First-principles data

PBE+D3 run on sulvanite Cu3NbS4 finished: volume of the conventional unit cell = 158.7 Å³, number of atoms in the cell = 8
r²SCAN+U run on Na2CrO4 (R-3) finished: volume of the conventional unit cell (hexagonal axes) = 1881 Å³, number of atoms in the cell = 126
r²SCAN+U run on La3TiO6 (Cmc21) finished: volume of the conventional unit cell (40 atoms) = 646.0 Å³
rev-vdW-DF2 run on Mo3 Re1 Se8 (#44) finished: volume of the conventional unit cell (Z = 2) = 502.8 Å³
PET-OMat-S (machine-learned potential) run on Ga2 In2 N1 Sb3 (#25) finished: volume of the conventional unit cell (8 atoms) = 217.8 Å³, volume per atom = 27.22 Å³
r²SCAN run on Bi6 Nb1 O12 (#148) finished: volume of the conventional unit cell (hexagonal axes) = 869.2 Å³, number of formula units Z = 3
rev-vdW-DF2 run on B2 F2 O3 Sn1 (#157) finished: volume of the conventional unit cell = 84.16 Å³, number of formula units Z = 1
r²SCAN run on Ni1 O1 Pd2 Ti3 (#227) finished: volume of the conventional unit cell (112 atoms) = 1469 Å³
GGA-PBEsol run on Ag2 Cs2 Se4 Zr1 (#21) finished: volume of the conventional unit cell (Z = 2) = 549.3 Å³, volume per atom = 30.52 Å³
PET-OMAD-S (machine-learned potential) run on Ir1 Ti5 (#12) finished: volume of the conventional unit cell = 188.2 Å³, number of formula units Z = 2
MACE-MPA-0 (machine-learned potential) run on Fe1 Zr3 (#63) finished: volume of the conventional unit cell (Z = 4) = 318.5 Å³
HSEsol run on Ba1 Ge1 Ir1 O6 (#149) (remark: not the ground state) finished: volume of the conventional unit cell = 127.4 Å³, number of atoms in the cell = 9, volume per atom = 14.15 Å³
r²SCAN run on Hf3Nb2C5 (I4/mmm) finished: volume of the conventional unit cell = 239.9 Å³, number of formula units Z = 2
MACE-MPA-0 (machine-learned potential) run on Pb3ZrTi2S9 (P-3m1) finished: volume of the conventional unit cell (Z = 1) = 352.5 Å³, volume per atom = 23.50 Å³
r²SCAN run on Ba3Ag4Sn8 (C2/m) finished: volume of the conventional unit cell (30 atoms) = 850.2 Å³, volume per atom = 28.34 Å³
MACE-MPA-0+D3(BJ) (machine-learned potential) run on Al1 In1 P2 (#216) finished: volume of the conventional unit cell = 1468 Å³, number of formula units Z = 16